First-principles data

Crystal	Space group	Theory	Remark	Result
Ti₂TaWC₄	P6₃/mmc	DFT-r2SCAN	-	total magnetic moment 0.00 μB/formula unit
TiCr2AlC2	P63/mmc	DFT (LDA)	-	total spin moment 0.00 μB/formula unit
CuCoAuSe₃	Pca2₁	r²SCAN+rVV10	the magnetic order is undecided	magnetic moment 0.70 μB/formula unit
KLi₂Zn₂Si₂	R3̄m	DFT-r2SCAN	-	total spin moment per formula unit 0.00 μB
BaSr₄CaO₆	P3m1	DFT-HSE06	-	net magnetic moment 0.00 μB per formula unit
Pb₃FeSn₁₂Te₁₆	R3m	r²SCAN+rVV10	-	total magnetic moment per formula unit 0.00 μB
Ni₅Pt₄	C2/m	DFT-r2SCAN	the magnetic order is undecided	net magnetic moment per formula unit 5.84 μB
YTiRuO6	P-31c	DFT-r2SCAN	-	net moment 0.00 μB per formula unit
Cu4GaTi3Ru4O24	Immm	DFT-r2SCAN	-	magnetic moment 0.00 μB/formula unit
MnNiP2	Pmc21	DFT-r2SCAN	-	magnetic moment 0.00 μB/formula unit
Mn₃CoB₄	Pm	DFT-PBEsol	-	total magnetic moment 5.56 μB/formula unit
Ni₅GaSi	P4/mmm	DFT-r2SCAN	-	total magnetic moment per formula unit 0.3 μB
SrAg₂Br₄	I422	r²SCAN+rVV10	-	magnetic moment 0.00 μB per formula unit
Mn2Pd3Pt	Cmmm	DFT-r2SCAN	-	magnetic moment 0.00 μB per formula unit
Al₂O₃	Cmc2₁	DFT-r2SCAN	-	net magnetic moment per formula unit 0.00 μB
Sc₄Co₃Ga	P4/mmm	DFT-PBEsol	other calculations of this phase find no net moment	net moment 0.60 μB/formula unit
Mg2Co3Pt3C2	P-4m2	SCAN	another spin order may be lower	total magnetic moment 5.04 μB per formula unit
TiMnIrRu	F4̄3m	HSE03	other calculations of this phase find no net moment	magnetic moment per formula unit 4.22 μB
Tb₃Pd₃Ga₈	Imm2	DFT-r2SCAN	4f moments left out	net magnetic moment 0.00 μB/formula unit
SrCo₅P₃	Cmcm	DFT-r2SCAN	the magnetic order is undecided	magnetic moment 0.00 μB/formula unit
Bi₂AlO₅	P4/mmm	r²SCAN+rVV10	-	magnetic moment per formula unit 0.00 μB
In(OH)₃	R3̄	DFT-r2SCAN	-	net magnetic moment 0.00 μB per formula unit
MgMnNi₂N	P4/mmm	DFT-PBEsol	another spin order may be lower	net magnetic moment 1.79 μB/formula unit
ReMo₃SSe₇	P3m1	DFT (LDA)	-	total spin moment 0.12 μB per formula unit